With DFT (PBEsol), we obtain for AuLi$_{2}$AsO$_{4}$ (P$\bar{4}$2m) a cell volume (Z = 1) of 97.78 Å³. Calculations on KBiSn$_{2}$O$_{6}$ (R3) with LAK yield a unit cell volume (hexagonal axes) of 411.3 Å³ and a number of atoms in the cell of 30. With DFT (r2SCAN), we obtain for Sr$_{2}$Pd$_{5}$Zn$_{4}$ (Fmmm) a volume of the conventional unit cell (Z = 4) of 857.1 Å³. With DFT (r2SCAN), we obtain for HfFe$_{4}$P$_{2}$ (P4$_{2}$/mnm) a unit cell volume of 177.1 Å³ and a number of formula units Z of 2. Calculations on Sr$_{3}$W$_{2}$O$_{9}$ (R$\bar{3}$c) with hybrid DFT (HSE06) yield a unit cell volume (hexagonal axes, Z = 6) of 1084 Å³. Calculations on CrN (P6$_{3}$/mmc) with DFT (PBE) yield a cell volume V (Z = 4) of 64.79 Å³. With DFT (r2SCAN), we obtain for Tl$_{2}$SnO$_{2}$F$_{2}$ (I4/mmm) a cell volume V of 245.3 Å³ and a number of atoms in the cell of 14. Calculations on Cd$_{3}$Zn$_{3}$S$_{2}$Te$_{4}$ (P3m1) with Stillinger-Weber (force field) yield a unit-cell volume of 333.5 Å³ and a number of atoms in the cell of 12. Calculations on LaHfSbO$_{5}$ (Pca2$_{1}$) with r²SCAN+rVV10 yield a unit cell volume (Z = 4) of 470.1 Å³. With optB88-vdW, we obtain for Ca$_{2}$GaSi (Amm2) a conventional cell volume (Z = 2) of 197.5 Å³. Calculations on ErY$_{3}$Cr$_{16}$P$_{4}$ (P6/mmm) with DFT (PBE) yield a cell volume of 348.5 Å³, a number of formula units Z of 1 and a volume per atom of 14.52 Å³. Calculations on Mg$_{3}$WO$_{6}$ (P2$_{1}$/c) with PET-OMat-S+D3(BJ) (machine-learned potential) yield a volume of the conventional unit cell (20 atoms) of 208.1 Å³ and a volume per atom of 10.40 Å³. With DFT (r2SCAN), we obtain for scheelite-type HfSiO4 (I41/a) a volume of the conventional unit cell (24 atoms) of 233.0 Å³ and a volume per atom of 9.710 Å³. Calculations on Nb$_{4}$VIr$_{5}$ (P4/mmm) with SevenNet-0 (machine-learned potential) yield a volume of the unit cell of 158.3 Å³ and a number of atoms in the cell of 10. With SevenNet-0 (machine-learned potential), we obtain for Sr$_{2}$PtZn (P2$_{1}$/m) a conventional cell volume of 231.7 Å³ and a number of atoms in the cell of 8. With DFT (PBEsol), we obtain for Mo$_{2}$SbP (Pmn2$_{1}$) a unit cell volume of 132.8 Å³ and a number of formula units Z of 2.